DFT results

Within DFT-r2SCAN, SnAs2Se4 (space group I-4m2) is found to have a volume of the conventional unit cell of 341.7 Å³ and a number of formula units Z of 2. Sn3SiC4 (space group P-43m) was studied in PBEsol+D3(BJ), where its volume of the conventional unit cell equals 114.6 Å³ and its number of formula units Z equals 1. Within DFT-r2SCAN, ordered CuBa0.5Sr0.25Ca0.25Bi (space group C2/m) is found to have a volume of the conventional unit cell of 682.9 Å³, a number of atoms in the cell of 24 and a volume per atom of 28.46 Å³. Li3LaSb2 (space group P-3m1) was studied in DFT (LDA), where its volume of the conventional unit cell (6 atoms) equals 129.7 Å³. LiZnAs (space group Pnma) was studied in HSE06+D3, where its volume of the conventional unit cell equals 191.3 Å³ and its number of atoms in the cell equals 12. Ag2HgSnSSe3 (space group Cm) was studied in PET-OMAD-S (machine-learned potential), where its volume of the conventional unit cell equals 422.6 Å³ and its number of formula units Z equals 2. Within DFT-r2SCAN, CaTh3As4 (space group P4/mmm) is found to have a volume of the conventional unit cell (Z = 1) of 217.3 Å³. HfGe3O8 (space group P2) was studied in DFT-HSE06, where its volume of the conventional unit cell equals 117.8 Å³, its number of formula units Z equals 1 and its volume per atom equals 9.814 Å³. wolframite-type ScNbO4 (space group P2/c) was studied in DFT-r2SCAN, where its volume of the conventional unit cell (12 atoms) equals 140.2 Å³ and its volume per atom equals 11.69 Å³. Within HISS+SOC, ordered Cd0.2Hg0.4Zn0.4S (space group R3m) is found to have a volume of the conventional unit cell (hexagonal axes, 30 atoms) of 684.3 Å³ and a volume per atom of 22.81 Å³. Within DFT-r2SCAN, CaMg4Tl2Ge (space group P4/mmm) is found to have a volume of the conventional unit cell (Z = 1) of 198.3 Å³ and a volume per atom of 24.79 Å³. NaMgF3 (space group Pnma) was studied in MACE-MPA-0 (machine-learned potential), where its volume of the conventional unit cell equals 236.0 Å³, its number of atoms in the cell equals 20 and its volume per atom equals 11.80 Å³. MnNiF4 (space group Cmmm) was studied in MACE-MPA-0 (machine-learned potential), where its volume of the conventional unit cell (12 atoms) equals 153.8 Å³. AlMoPt2 (space group Pmm2) was studied in DFT-r2SCAN, where its volume of the conventional unit cell equals 59.78 Å³ and its number of atoms in the cell equals 4. AgCd2GaSe4 (space group Fmm2) was studied in DFT-r2SCAN, where its volume of the conventional unit cell equals 859.6 Å³ and its number of formula units Z equals 4. LaSc2RhZn2 (space group I4mm) was studied in DFT-r2SCAN, where its volume of the conventional unit cell (Z = 4) equals 490.9 Å³ and its volume per atom equals 20.45 Å³. CaCdPH (space group P63mc) was studied in DFT-PBEsol, where its volume of the conventional unit cell equals 147.1 Å³ and its number of atoms in the cell equals 8. Cd2HgS3 (space group Imm2) was studied in DFT-PBEsol, where its volume of the conventional unit cell (Z = 2) equals 300.9 Å³ and its volume per atom equals 25.07 Å³. CrTiO2N (space group Cc) was studied in DFT-PBEsol, where its volume of the conventional unit cell (Z = 4) equals 194.2 Å³. Mo4TcSiB2 (space group I4/mcm) was studied in DFT (LDA), where its volume of the conventional unit cell equals 384.3 Å³ and its number of atoms in the cell equals 32. Within DFT (LDA), TlInS3 (space group R3m) is found to have a volume of the conventional unit cell (hexagonal axes, Z = 3) of 322.6 Å³. Within r2SCAN+D4, marcasite-type FeSe2 is found to have a volume of the conventional unit cell (Z = 2) of 97.62 Å³. HfGeSi2N4O2 (space group P1) was studied in MACE-MPA-0 (machine-learned potential), where its volume of the conventional unit cell (10 atoms) equals 137.7 Å³. CoPtNi2 (space group P2/m) was studied in DFT-PBE, where its volume of the conventional unit cell equals 49.23 Å³, its number of formula units Z equals 1 and its volume per atom equals 12.31 Å³.